DFT results

Formula & Symmetry & Functional & Remark & Result & measured \\
\hline
V2O3 & P21/c & r2SCAN+U & - & bulk modulus 223 GPa & V2O3 (karelianite, R-3c): bulk modulus 171 GPa (isothermal, pressure derivative assumed 4, high-pressure XRD) \\
Ca$_{5}$Al$_{2}$Si$_{2}$N$_{8}$ & Pbcn, orthorhombic & DFT (r2SCAN) & - & formation energy -1.43 eV/atom & - \\
ordered Zr$_{0.5}$Ti$_{1.5}$Rh & P4mm, tetragonal & DFT (r2SCAN) & - & mean interband ε2 from 800 to 2500 nm 47 & - \\
CuTe on Si(001) & - & r2SCAN with HSE06 band edges & this method failed its lab check & electron barrier 0.15 eV; hole barrier 0.97 eV & - \\